Calculated properties

[LDA] Kr (Im-3m): cell volume = 77.09 Å³, number of atoms in the cell = 2, volume per atom = 38.54 Å³
[B3PW91] YCuTe2 (P-3m1): conventional cell volume (Z = 1) = 105.6 Å³, volume per atom = 26.41 Å³
[Stillinger-Weber (force field)] Zn3HgS4 (P63mc): unit cell volume = 337.2 Å³, number of formula units Z = 2
[PBEsol] Hf5ZrSi2O16 (I-4m2): volume of the conventional unit cell = 492.8 Å³, number of atoms in the cell = 48, volume per atom = 10.27 Å³
[PBEsol] SrPt2InSb (P21/m): cell volume V = 227.2 Å³, number of atoms in the cell = 10
[PET-MAD-S 1.6+D3(BJ) (machine-learned potential)] Cd4HgSTe4 (R3m): unit cell volume (hexagonal axes) = 976.7 Å³, number of atoms in the cell = 30
[HSE06] CoRuPd4Al6 (I4/mmm) (remark: doubtful: the cells may be in different spin or electronic states, so their differences needn't come from the stated change): cell volume (24 atoms) = 325.1 Å³
[r2SCAN] MoCrAs3 (C2/m): unit cell volume (Z = 4) = 341.4 Å³
[r2SCAN+rVV10] In3Te2 (R-3m): cell volume V (hexagonal axes, Z = 3) = 452.1 Å³, volume per atom = 30.14 Å³
[rev-vdW-DF2] tetragonal BiOBr: volume of the unit cell (6 atoms) = 127.1 Å³
[r2SCAN] FeIn4Si5 (P3m1): unit cell volume (Z = 8) = 1689 Å³, volume per atom = 21.11 Å³
[PBE] Hf4W2BN (P-3m1): unit cell volume (Z = 1) = 128.8 Å³, volume per atom = 16.10 Å³